Computed values

At the HSE level, RuWO5 in I4mm shows a density of states within about 0.2 eV of the Fermi level of 0.178 states/eV per atom, a spin polarisation near the Fermi level of -99.86 % and a largest spin moment on one atom of 1.134 μB.
According to mBJ, 2H-CuGaO2 in P63/mmc (+2% uniaxial strain along [0001], other dimensions held) has a mean electron mass of 0.55 m_e.
At the r2SCAN+rVV10 level, Bi2 Pt1 Te1 in Pnma, #62 shows a resistivity times mean free path along worst axis of 42.1 ×10⁻¹⁶ Ω m².
According to GGA-PBEsol, ordered Si₀.₅Ge₀.₅ in P4̄m2, #115 has a volume of 21 Å³/atom.
According to r²SCAN, Ir1 Pd3 V2 in Pmm2, #25 has a largest spin moment within a sphere of 1.38 μB.
At the r2SCAN+U level, Fe1 Mn11 O48 P12 in Pm, #6 shows an elastic constant (C46) of 2.6 GPa.
At the r²SCAN level, CaZn2(AsO4)2 in P-1 shows a distance to the next valence band of 0.01 eV.
At the r²SCAN level, In1 Ti1 Zn1 Zr1 in P4mm, #99 shows a Curie temperature of 162 K, a mean field temperature of 288 K, a Curie Weiss temperature of 288 K and a magnon bandwidth of 303 meV.
At the r²SCAN level, the Si-III (110) surface (Si termination above 2 Si) shows a work function of 4.8 eV. Experimentally, Si (Fd-3m) has a work function of 4.7 eV (single crystal, (110) face, clean reconstructed surface).
At the r²SCAN level, Al4 Ba2 Ir1 Pd1 in Amm2, #38 shows a colour CIELAB (L*) of 73, a colour CIELAB (a*) of 4, a colour CIELAB (b*) of 10 and a colour CIELAB (C*) of 11.
At the r²SCAN level, Hf2 O9 Sr3 Ti1 in P3̄m1, #164 shows a shear modulus of 102 GPa, a Young's modulus of 256 GPa, a Poisson ratio of 0.26, a density of 6.78 g/cm³, a hydrostatic bulk modulus of 179 GPa and a universal anisotropy index of 0.08.
At the AM05 level, Ga1 Li2 Mn1 Se4 in P2/m, #10 (no spin) shows a density of states within about 0.4 eV of the Fermi level of 0.823 states/eV per atom.
According to GGA-PBEsol, Cd1 Ge1 K2 S4 in I4̄, #82 (remark: without LO-TO splitting) has a top optical phonon of 379 cm-1.
At the r²SCAN level, Ag8 Ca1 In4 in I4/mmm, #139 shows an electrons per atom (filled shells, Ag 4d) of 9.8, a band centre from the Fermi level (filled shells, Ag 4d) of -5.05 eV, an electrons per atom (filled shells, In 5s) of 1.2, a band centre from the Fermi level (filled shells, In 5s) of -6.37 eV, an electrons per atom (filled shells, In 5p) of 2.8 and a band centre from the Fermi level (filled shells, In 5p) of -3.20 eV.
At the HSE level, the complex formed by gallium replacing zirconium and scandium replacing zirconium (Ga_Zr–Sc_Zr) in monoclinic ZrO₂ shows a binding energy (positive if they attract) (Fermi level at mid-gap) of -0.09 eV and a binding energy (positive if they attract) (Fermi level at the conduction band's bottom) of -0.09 eV.
At the r²SCAN level, a neutral silicon-on-germanium antisite defect (Si_Ge) in Ge2 Ni4 Sc3 Si2 in Immm, #71 (33-atom cell) shows a density of states within about 0.4 eV of the Fermi level of 0.480 states/eV per atom.
At the r2SCAN with HSE06 band edges level, a nitrogen-on-fluorine antisite defect (N_F) in Ba3 F3 N1 in P2₁/m, #11 (site 2e at 0.01 0.25 0.11, in equilibrium with the phases into which the crystal would decompose) (remark: further charges may be stable) shows a formation energy with Fermi level at valence band top (charge -1) of 2.84 eV and a formation energy with Fermi level at valence band top (charge -2) of 3.83 eV.
According to r2SCAN+SOC, HfSiTe in P4/nmm (remark: The undoped crystal's own electrons and holes change the coefficient by 10 μV/K or more up to 10²¹ per cm³ at 300 K, up to 10²¹ at 600 K and up to 10²¹ at 900 K, and the second set's often at heavier doping and lower temperature too. Those values, of which some even have their sign reversed, hang on the overlap, and on giving electrons and holes the same relaxation time. r2SCAN can close a real gap. HSE06 gives these bands no gap) has a undoped carriers of each sign (300 K) of 9e+20 per cm³, a undoped carriers of each sign (600 K) of 9.3e+20 per cm³ and a undoped carriers of each sign (900 K) of 9.9e+20 per cm³.
At the GGA-PBEsol level, As2 Bi2 Ga1 In3 in Pmm2, #25 shows an energy of formation of 0.0 eV/atom.
At the GGA-PBEsol level, Ag1 Au1 Mg6 in I4/mmm, #139 shows a density of states within about 0.2 eV of the Fermi level of 0.317 states/eV per atom, a shear modulus (Hill average) of 21.88 GPa, a Young's modulus (Hill average) of 57.28 GPa, an elastic constant C11 of 110.3 GPa, an elastic constant C12 of 12.48 GPa and an elastic constant C13 of 45.27 GPa.
At the MACE-MPA-0 (machine-learned potential) level, In1 O4 Rb2 Tl1 in P2/m, #10 (+2% biaxial strain in the (010) plane) shows a volume of 17 Å³/atom.
According to r²SCAN, Al1 H6 Na1 Rb2 in Fm3̄m, #225 has a highest NQR line (H) of 0.030 MHz.
According to PBEsol+D3, Ag2 Si2 Sr1 in I4/mmm, #139 has a computed band gap of 0.0 eV.
According to r²SCAN, NiPdP in P-62m has an electrons per atom (filled shells, Ni 3d) of 8.8, a band centre from the Fermi level (filled shells, Ni 3d) of -2.58 eV, an electrons per atom (filled shells, Pd 4d) of 9.1, a band centre from the Fermi level (filled shells, Pd 4d) of -3.95 eV, an electrons per atom (filled shells, P 3p) of 3.7 and a band centre from the Fermi level (filled shells, P 3p) of -5.67 eV.
According to PET-OMat-S (machine-learned potential), Ge2 N4 Sn1 in Imma, #74 (+0.5% biaxial strain in the (010) plane) has a mean lattice thermal conductivity at 300 K of 19.79 W/(m K) and a mean lattice thermal conductivity at 300 K with a single isotope of each element of 20.66 W/(m K).
According to r²SCAN, Pd3GaAs in Pmc21 has an interband ε2 (0.5 eV) of 60, an interband ε2 (0.75 eV) of 49, an interband ε2 (1 eV) of 37, an interband ε2 (1.25 eV) of 30, an interband ε2 (1.5 eV) of 24 and an interband ε2 (2 eV) of 19.
At the r²SCAN level, Cu3 La1 S3 in R3̄, #148 shows a volume of 19 Å³/atom.
According to HSE12, the (100) surface of Pd8InAl2 in C2/m (6.4 Å film) has a density of states within about 0.2 eV of the Fermi level of 0.294 states/eV per atom.
According to r2SCAN+U, Gd5 O12 V2 in C2, #5 (at 600 K) has a lattice thermal conductivity of 3.4 W/(m K), an isotopically pure lattice thermal conductivity of 3.4 W/(m K), a lattice thermal conductivity in 100 nm grains of 2.6 W/(m K), a lattice thermal diffusivity of 1.2 mm²/s, an isochoric heat capacity of 2.92 MJ/(m³ K) and a heat capacity weighted anharmonic linewidth percent of frequency of 4.9.
At the r²SCAN level, MgCrIn5 in P4/mmm shows a quadrupole coupling size (Cr) of 0.352 MHz and a highest NQR line (Cr) of 0.176 MHz.
According to r²SCAN, B4 Ba1 Ni6 in P3̄m1, #164 has an interband ε2 (0.5 eV) of 28, an interband ε2 (0.75 eV) of 31, an interband ε2 (1 eV) of 29, an interband ε2 (1.25 eV) of 27, an interband ε2 (1.5 eV) of 19 and an interband ε2 (2 eV) of 13.
According to r2SCAN+rVV10, As2 Bi1 Y4 in Cmcm, #63 has a band centre from the Fermi level (filled shells, As 4s) of -11.20 eV, an electrons per atom (filled shells, As 4p) of 3.9 and a band centre from the Fermi level (filled shells, As 4p) of -3.19 eV.